Simulation summary

Crystal	Symmetry	Case	Functional	Remark	Result	measured
Au2TcBr6	C2/c	-	r²SCAN+rVV10	-	absolute value of the spin moment μ_S at the Tc site (SOC included) 1.96 μ_B	-
amorphous Al–N–O (42.9 at.% Al, 14.3 at.% N and 42.9 at.% O)	-	Cl interstitial defect (Cl(i)), site average	HSE06	this method failed its lab check in oxides; a learned potential made the glass; the carrier often lies away from the defect	E(-/+) - E_VBM 1.42 eV; E_CBM - E(-/+) 3.15 eV	-
LaAuOSe	Cmme	-	r2SCAN	-	elastic constant C44 18.4 GPa; elastic constant C55 46.8 GPa; elastic constant C66 37.0 GPa	-
YCoAl2	Cmcm	(041) surface, no spin	r2SCAN	-	work function φ 3.7 eV	-
Ag2NpO2(PO4)2	C2/m	-	r2SCAN	-	conduction-band effective mass along b 4.8 mₑ; conduction-band effective mass at 2° from the c axis 7.5 mₑ; electron eff. mass (2° off the (100) normal) 33 mₑ	-
Pd2InSn2	Pmmn	-	r2SCAN	-	principal EFG component V_zz at the In site 5.33 ×10²¹ V/m²; EFG asymmetry parameter η at the In site 0.66; In quadrupolar coupling constant C_Q (absolute value) 99.5 MHz; highest nuclear quadrupole resonance frequency of indium 16.0 MHz	-
NiPt	P3m1	(11-20)-oriented surface, 5.3 Å slab	r2SCAN	-	work function φ 4.9 eV	-
Li2Sn(OH)6·2H2O	P21/c	-	r2SCAN	-	m_e* 0.52 mₑ	-
LiUVO6	P-1	-	r2SCAN	-	m*_DOS (electrons) 25 mₑ; conduction-band effective DOS at 300 K 3.2e+21 per cm³; gap to the next-higher conduction band 0.04 eV; effective mass of a hole (m*_h) 3.6 mₑ; density of states effective mass of holes 3.8 mₑ; N_v at 300 K 1.9e+20 per cm³	-
BaSi3O7	P2_1	-	HSE06	-	atomic volume 15 A^3/atom	-
In2O3	Pbca	(011)-oriented surface, a half-occupied layer of O termination above In (out of In2O), InO (out of In2O), a half-occupied layer of O and In	r2SCAN	-	E − E_VBM of occupied surface states 0.36 eV; tensile surface stress τ averaged over in-plane directions -0.3 N/m	-
Cu5In	C2/m	-	r2SCAN	-	real part ε_1 of the complex permittivity for 633 nm light -12; imaginary part of the dielectric constant at a wavelength of 633 nm 2.7	-
Cu3SiTe4	I-42m	-	r²SCAN+rVV10	-	density of states at the Fermi energy including spin-orbit interaction 0.47 per eV per atom	-
Cu2Cr3GeS8	R-3m	(10-11)-oriented surface, a half-occupied layer of Cr termination above Cu	r2SCAN	-	Δz of surface Cr (positive away from the slab center) -0.28 angstrom	-
PtTe5	P2/m	strained +3.38% in shear between [010] and [100]	PET-OMat-S (machine-learned potential)	-	lowest optical phonon frequency at Γ (imaginary shown as negative) 28.53 cm⁻¹	-
FrCmS2	R-3m	-	r²SCAN+rVV10	-	Bader partial charge averaged over Fr sites 0.79 e; mean net atomic charge of curium from Bader analysis 1.87 e; Bader partial charge averaged over S sites -1.33 e	-
TeSe3O12	P2	-	r2SCAN	-	E_f -0.4 eV/atom	-
HfO2	Pca2_1	Ti–Sr defect pair (Ti(Hf)–Sr(Hf))	HSE06	-	E(3-/2-) - E_VBM 4.19 eV; E_CBM - E(3-/2-) 1.90 eV; E(4-/3-) - E_VBM 5.70 eV; E_CBM - E(4-/3-) 0.38 eV	-
BaGa4O7	P63/m	-	r2SCAN	-	E_f -2.3 eV/atom	-
Ag2TaF8	C2/m	-	r²SCAN+rVV10	has imaginary modes; may be too low, without LO-TO splitting	phonon cut-off frequency ν_max 699 cm⁻¹	-
Pb3O4	Pbam	at 3 GPa	HISS	-	computed E_g 2.3 eV	Pb3O4 (P42/mbc) at ambient pressure: band gap = 2.1 eV (diffuse reflectance spectroscopy)
ZnIn6Sn	C2/m	-	r2SCAN	-	5s orbital population per Sn atom (occupied states) 1.7; normalized first moment of the occupied Sn 5s projected density of states about E_F -6.46 eV; 5p orbital population per Sn atom (occupied states) 2.5; normalized first moment of the occupied Sn 5p projected density of states about E_F -2.56 eV	-
Ta2Pt	I4/mmm	-	r2SCAN	-	C44 74.86 GPa	-
Li8Nb2O9	P-1	Nb-on-Li antisite (Nb(Li)), on the 2i (0.29, 0.63, 0.05) site	r²SCAN with HSE06 band edges	further charges may be stable	N_unpaired (q = -2) 0.00	-
Cd2Sn2Sb3As	C2	-	r²SCAN + spin-orbit coupling	The undoped crystal's own electrons and holes change the coefficient by 10 μV/K or more up to 10¹⁹ per cm³ at 300 K, up to 10¹⁹ at 600 K and up to 10²⁰ at 900 K, and the second set's often at heavier doping and lower temperature too. Those values, of which some even have their sign reversed, hang on the gap, and on giving electrons and holes the same relaxation time. r2SCAN usually makes a gap too narrow. HSE06 gives these bands a gap of 0.04 eV	intrinsic σ/τ at 300 K 0.40 ×10¹⁸ per Ω m s; intrinsic σ/τ at 600 K 1.2 ×10¹⁸ per Ω m s; intrinsic σ/τ at 900 K 2.6 ×10¹⁸ per Ω m s	-
MgMnCr4Se8	F-43m	-	r2SCAN	-	Bader partial charge averaged over Mg sites 1.65 e; Bader partial charge averaged over Mn sites 1.15 e; Bader partial charge averaged over Cr sites 1.29 e; Bader partial charge averaged over Se sites -0.99 e	-
Mn3IrGe	P2_13	dilute As impurity	r2SCAN	it replaces Ge	dissolution energy at saturation 0.83 eV; change in volume on solute incorporation 0.4 Å³ per solute atom	-
LaFeCo2	R-3m	-	r2SCAN	-	unscreened Drude plasma frequency ħω_p 2.53 eV; minimum Drude plasma frequency over polarization directions 1.41 eV; energy of the lowest plasmon mode 8.58 eV; Q_LSP (−ε′/ε″) at 633 nm 0.01; solar absorptance at zero transmittance 42 %; luminous transmittance of a 10 nm thick film 22 %	-
r-BS	R-3m	electrons as charge carriers	r²SCAN + spin-orbit coupling	-	thermopower at 600 K for a doping level of 1e+18 cm⁻³ -729 μV/K; thermopower at 600 K for a doping level of 1e+19 cm⁻³ -531 μV/K; thermopower at 600 K for a doping level of 1e+20 cm⁻³ -334 μV/K; thermopower at 600 K for a doping level of 1e+21 cm⁻³ -144 μV/K	-
NiRh5Al6	Immm	-	r2SCAN	-	mass per unit volume 7.81 g/cm³	-
SrAgAs	P6_3/mmc	-	r2SCAN	-	rms atomic displacement of strontium per Cartesian direction at 0 K 0.045 angstrom; rms atomic displacement of silver per Cartesian direction at 0 K 0.044 angstrom; rms atomic displacement of arsenic per Cartesian direction at 0 K 0.045 angstrom	-
Sc2SnO4	Immm	-	r²SCAN+rVV10	-	magnetic moment per atom 0.0 μB per atom	-